First-principles data

monoclinic K3GdAs2S8 (space group C2/c, no. 15); PBE+U; magnetic moment 7.0 μB per formula unit
orthorhombic CsGaO2 (space group Ima2, no. 46); r²SCAN; magnetic moment 0.00 μB per formula unit